Computed values

Formula, Symmetry, System, Functional, Remark, Result, measured
Zr2BSe, R-3m, -, r²SCAN, -, interband ε_2 at 3 eV 14; interband ε_2 at 5 eV 9.5, -
ScMg3Rh4, R-3m, -, r²SCAN, -, bulk modulus B 134 GPa, -
ZrSeTe, P1, -, r2SCAN+D3(BJ), -, atomic volume 28.4 Å3/atom, -
Ti3V3Pt2, Pmm2, -, r²SCAN, -, ρ × λ (worst axis) 40.1 ×10⁻¹⁶ Ω m², -
Cu3NbTe2Se2, Cmm2, -, r2SCAN+rVV10, -, Nb-site V_zz 1.05 ×10²¹ V/m²; EFG asymmetry parameter η at the Nb site 0.43; Nb NQCC (absolute value) 8.15 MHz; max. NQR freq. (Nb) 1.34 MHz; Te-site V_zz -9.32 ×10²¹ V/m²; EFG asymmetry parameter η at the Te site 0.05, -
"glassy silver-germanium-selenium-sulfur (19 at.% Ag, 13 at.% Ge, 44 at.% Se and 24 at.% S)", -, -, r2SCAN with HSE06's shift, a learned potential made the glass, refractive index at 1550 nm 2.926, -
defect chalcopyrite ZnAl2Se4, -, "magnesium substituting for aluminum, 2b position, fractional coordinates 0, 0, 0.5", r2SCAN with HSE06 band edges, further charges may be stable, number of unpaired electrons per defect of charge 0 1; number of unpaired electrons per defect of charge -1 0.00, -
Li2PtIn, F-43m, -, r²SCAN, -, free-carrier plasma energy without interband screening 7.21 eV; lowest plasmon frequency 7.04 eV; localized surface plasmon resonance quality factor −ε_1/ε_2 at 633 nm 2.3; solar energy absorption of an opaque layer 22 %; visible light transmission (VLT) through a 10 nm film 50 %; mean interband ε″ (800–2500 nm) 25, -
Pd8TeSe, C2, -1% biaxial strain in the (001) plane, HSE03, -, density of states within about 0.2 eV of the Fermi energy 0.521 states/eV per atom, -
FeIr2Al4, I4/mmm, -, MACE-MPA-0 (machine-learned potential), -, atomic volume 14.6 Å3/atom, -
KMo2O2Cl7(001), C2/c, "top layer Cl, then Cl", r2SCAN+U+rVV10, -, γ_surf 0.17 J/m2, -
Fe3Ni7, C2/m, -, r²SCAN, -, average net Bader charge per Fe atom 0.47 e; average net Bader charge per Ni atom -0.20 e, -
K3H2F, I4/mmm, -, r²SCAN, -, E_f -1.16 eV atom⁻¹, -
GaSb, P42/mnm, "neutral antimony vacancy, gallium-rich, 32 atoms/cell", rSCAN, doubtful: it includes the strain energy of another functional's geometry, defect formation enthalpy ΔH_f 2.48 eV, -
zinc-blende ZnSe, F-43m, -, r²SCAN, -, bulk modulus B 65 GPa, "bulk modulus = 59 GPa (polycrystal, 298 K)"
Bi9Si6O26, P1, -, HSE, -, calculated E_g^dir 2.02 eV; calculated band gap with SOC 1.93 eV, -
Pd3Se4, Fd-3m, -, r²SCAN, -, calculated band gap 0.00 eV, -
Bi4MgO8, P1, -, r²SCAN, -, centre wavenumber of the strongest Raman band 608 cm^-1; percentage share of the strongest Raman line in the spectrum's area 16; scattering efficiency of the strongest Raman line 3300 ×10⁻⁹ per cm per sr; combined scattering efficiency of all Raman-active modes 21000 ×10⁻⁹ per cm per sr; mean optical dielectric constant 5.92, -
C5H7N2O3PZn, P21/c, -, r2SCAN+rVV10, -, energy above the convex hull 146 meV/atom; crystal binding energy relative to isolated atoms 4.74 eV atom⁻¹; ρ_calc 2.17 g cm⁻³, -
SrPtAuZn, R3m, -, HISS+SOC, -, atomic volume 22.9 Å3/atom, -
MgAs2, I4122, -, r²SCAN, -, ab-plane hole mass 0.74 m0; effective mass of holes in the c direction 0.22 m0, -
Ba4PtZn3, Pmm2, -, r²SCAN, -, DOS at E_F with SOC 0.86 per eV per atom, -
Mg2(PO4)Cl, Pna21, -, r²SCAN, -, energy above the convex hull 3 meV/atom; crystal binding energy relative to isolated atoms 5.16 eV atom⁻¹; ρ_calc 2.85 g cm⁻³, -
CuFeCr2O7, P1, -, r²SCAN, -, Curie temperature 276 K; mean-field transition temperature T_MF 416 K; Weiss constant θ -188 K; magnon band width 334 meV; spin stiffness D 453 meV Å², -